Task: estimate the r2SCAN with spin–orbit coupling result for Ba₂Ca₂P₂Se in I4/mmm, tetragonal (remark: The undoped crystal's own electrons and holes change the coefficient by 10 μV/K or more up to 10¹⁸ per cm³ at 600 K and up to 10¹⁹ at 900 K, and the second set's often at heavier doping and lower temperature too. Those values, of which some even have their sign reversed, hang on the gap, and on giving electrons and holes the same relaxation time. r2SCAN usually makes a gap too narrow. HSE06 gives these bands a gap of 1.00 eV).
Answer: intrinsic conductivity per unit relaxation time (σ/τ) at T = 600 K 0.0097 ×10¹⁸ per Ω m s and intrinsic conductivity per unit relaxation time (σ/τ) at T = 900 K 0.14 ×10¹⁸ per Ω m s

Q: What does HSE06 with spin–orbit coupling give for ZrOsSi in Pnma?
A: The a-axis electrical conductivity per relaxation time σ/τ of the undoped material at 300 K is 0.81 ×10¹⁸ per Ω m s, the a-axis electrical conductivity per relaxation time σ/τ of the undoped material at 600 K is 3.0 ×10¹⁸ per Ω m s, the a-axis electrical conductivity per relaxation time σ/τ of the undoped material at 900 K is 8.0 ×10¹⁸ per Ω m s, the σb/τ (undoped, 300 K) is 0.59 ×10¹⁸ per Ω m s, the σb/τ (undoped, 600 K) is 2.6 ×10¹⁸ per Ω m s and the σb/τ (undoped, 900 K) is 7.3 ×10¹⁸ per Ω m s.

Q: What does HSE06 with spin–orbit coupling give for hexagonal Laves phase HfAl₂?
A: The a-axis electrical conductivity per relaxation time σ/τ of the undoped material at 300 K is 70 ×10¹⁸ per Ω m s, the a-axis electrical conductivity per relaxation time σ/τ of the undoped material at 600 K is 89 ×10¹⁸ per Ω m s, the a-axis electrical conductivity per relaxation time σ/τ of the undoped material at 900 K is 110 ×10¹⁸ per Ω m s, the ratio of c-axis electrical conductivity to relaxation time at 300 K without doping is 100 ×10¹⁸ per Ω m s, the ratio of c-axis electrical conductivity to relaxation time at 600 K without doping is 110 ×10¹⁸ per Ω m s and the ratio of c-axis electrical conductivity to relaxation time at 900 K without doping is 130 ×10¹⁸ per Ω m s.

Q: What does HSE06 with spin–orbit coupling give for Ti₂InC MAX phase?
A: The intrinsic conductivity per unit relaxation time (σ/τ) at T = 300 K is 320 ×10¹⁸ per Ω m s, the intrinsic conductivity per unit relaxation time (σ/τ) at T = 600 K is 330 ×10¹⁸ per Ω m s and the intrinsic conductivity per unit relaxation time (σ/τ) at T = 900 K is 330 ×10¹⁸ per Ω m s.

Task: estimate the HSE06 with spin–orbit coupling result for hexagonal CuS.
Answer: intrinsic conductivity per unit relaxation time (σ/τ) at T = 300 K 280 ×10¹⁸ per Ω m s, intrinsic conductivity per unit relaxation time (σ/τ) at T = 600 K 280 ×10¹⁸ per Ω m s and intrinsic conductivity per unit relaxation time (σ/τ) at T = 900 K 280 ×10¹⁸ per Ω m s

Task: estimate the HSE06 with spin–orbit coupling result for Bi2TeS5 in Cmcm.
Answer: a-axis electrical conductivity per relaxation time σ/τ of the undoped material at 300 K 0.00023 ×10¹⁸ per Ω m s, a-axis electrical conductivity per relaxation time σ/τ of the undoped material at 600 K 0.19 ×10¹⁸ per Ω m s, a-axis electrical conductivity per relaxation time σ/τ of the undoped material at 900 K 2.2 ×10¹⁸ per Ω m s, σb/τ (undoped, 300 K) 8.4e-06 ×10¹⁸ per Ω m s, σb/τ (undoped, 600 K) 0.0055 ×10¹⁸ per Ω m s and σb/τ (undoped, 900 K) 0.055 ×10¹⁸ per Ω m s

Q: What does r2SCAN with spin–orbit coupling give for Sr₂CaP₄ in Fdd2, orthorhombic (remark: The undoped crystal's own electrons and holes change the coefficient by 10 μV/K or more up to 10¹⁸ per cm³ at 900 K, and the second set's often at heavier doping and lower temperature too. Those values hang on the gap, and on giving electrons and holes the same relaxation time. r2SCAN usually makes a gap too narrow. HSE06 gives these bands a gap of 1.50 eV)?
A: The a-axis electrical conductivity per relaxation time σ/τ of the undoped material at 600 K is 0.00012 ×10¹⁸ per Ω m s, the a-axis electrical conductivity per relaxation time σ/τ of the undoped material at 900 K is 0.0080 ×10¹⁸ per Ω m s, the σb/τ (undoped, 600 K) is 0.00036 ×10¹⁸ per Ω m s, the σb/τ (undoped, 900 K) is 0.022 ×10¹⁸ per Ω m s, the ratio of c-axis electrical conductivity to relaxation time at 600 K without doping is 0.00039 ×10¹⁸ per Ω m s and the ratio of c-axis electrical conductivity to relaxation time at 900 K without doping is 0.022 ×10¹⁸ per Ω m s.

Q: What does r2SCAN with spin–orbit coupling give for GeP7 in P21/c (remark: The undoped crystal's own electrons and holes change the coefficient by 10 μV/K or more up to 10¹⁹ per cm³ at 900 K, and the second set's often at heavier doping and lower temperature too. Those values hang on the gap, and on giving electrons and holes the same relaxation time. r2SCAN usually makes a gap too narrow. HSE06 gives these bands a gap of 1.12 eV)?
A: The intrinsic conductivity per unit relaxation time (σ/τ) at T = 600 K is 0.0043 ×10¹⁸ per Ω m s and the intrinsic conductivity per unit relaxation time (σ/τ) at T = 900 K is 0.090 ×10¹⁸ per Ω m s.

Task: estimate the r2SCAN with spin–orbit coupling result for TeSe in P1, triclinic (remark: The undoped crystal's own electrons and holes change the coefficient by 10 μV/K or more up to 10¹⁸ per cm³ at 600 K and up to 10¹⁹ at 900 K, and the second set's often at heavier doping and lower temperature too. Those values hang on the gap, and on giving electrons and holes the same relaxation time. r2SCAN usually makes a gap too narrow. HSE06 gives these bands a gap of 0.86 eV).
Answer: intrinsic conductivity per unit relaxation time (σ/τ) at T = 300 K 4.9e-05 ×10¹⁸ per Ω m s, intrinsic conductivity per unit relaxation time (σ/τ) at T = 600 K 0.030 ×10¹⁸ per Ω m s and intrinsic conductivity per unit relaxation time (σ/τ) at T = 900 K 0.37 ×10¹⁸ per Ω m s

Task: estimate the HSE06 with spin–orbit coupling result for BiSbTe₂S in R3m, rhombohedral.
Answer: a-axis electrical conductivity per relaxation time σ/τ of the undoped material at 900 K 2.2 ×10¹⁸ per Ω m s and ratio of c-axis electrical conductivity to relaxation time at 900 K without doping 0.62 ×10¹⁸ per Ω m s

Task: estimate the r2SCAN with spin–orbit coupling result for Ag₂CdSnSe₂S₂ in Fmm2, orthorhombic (remark: The undoped crystal's own electrons and holes change the coefficient by 10 μV/K or more up to 10¹⁹ per cm³ at 600 K and up to 10²⁰ at 900 K, and the second set's often at heavier doping and lower temperature too. Those values, of which some even have their sign reversed, hang on the gap, and on giving electrons and holes the same relaxation time. r2SCAN usually makes a gap too narrow. HSE06 gives these bands a gap of 0.91 eV).
Answer: intrinsic conductivity per unit relaxation time (σ/τ) at T = 300 K 0.0021 ×10¹⁸ per Ω m s, intrinsic conductivity per unit relaxation time (σ/τ) at T = 600 K 0.16 ×10¹⁸ per Ω m s and intrinsic conductivity per unit relaxation time (σ/τ) at T = 900 K 0.81 ×10¹⁸ per Ω m s

Task: estimate the r2SCAN with spin–orbit coupling result for CdSiAsP in I2₁2₁2₁, orthorhombic.
Answer: a-axis electrical conductivity per relaxation time σ/τ of the undoped material at 900 K 0.00067 ×10¹⁸ per Ω m s, σb/τ (undoped, 900 K) 0.00069 ×10¹⁸ per Ω m s and ratio of c-axis electrical conductivity to relaxation time at 900 K without doping 0.00062 ×10¹⁸ per Ω m s